Calculated properties

| Formula | Symmetry | Functional | Result |
|---|---|---|---|
| SnPbSi2Ge4 | Pm | SevenNet-l3i5 (machine-learned potential) | cell volume V 417.0 Å³; number of atoms in the cell 16 |
| alpha-ThSi2-type LaSi2 | - | TPSS | unit cell volume (Z = 4) 257.4 Å³ |
| monoclinic K2Na2PbO4 | C2/m | DFT-LDA | volume of the conventional unit cell (18 atoms) 292.5 Å³ |
| rhombohedral Nb3Ti2Mo2 | R-3m | GGA-PBEsol | unit-cell volume (hexagonal axes, Z = 3) 344.5 Å³ |
| triclinic Cu2ZnSiS2Se2 | P1 | r²SCAN | cell volume V (Z = 1) 155.6 Å³ |
| Ba3MgSb2O9 | P63/mmc | HSE06+D3 | unit cell volume (30 atoms) 414.0 Å³; volume per atom 13.80 Å³ |
| monoclinic CdMg3S2Te2 | Pm | DFT-LDA | unit cell volume 218.5 Å³; number of formula units Z 1; volume per atom 27.31 Å³ |
| tetragonal NaLi3Se2 | P-4m2 | PET-MAD-S 1.6+D3(BJ) (machine-learned potential) | volume of the unit cell 116.5 Å³; number of formula units Z 1 |